Simulation summary

CdCo₂O₄ spinel by DFT-HSE06 → highest Γ-point phonon frequency without LO–TO splitting (HSE06) 763 cm^-1, integrated molar absorption coefficient of the strongest IR line at the HSE06 level 2327 km/mol per formula unit, volume-normalized sum of all IR mode intensities calculated with HSE06 48.81 km/mol per Å³, HSE06 intensity of the strongest IR band as a share of the total IR intensity 66 %, HSE06 frequency of the most intense IR mode 535 cm^-1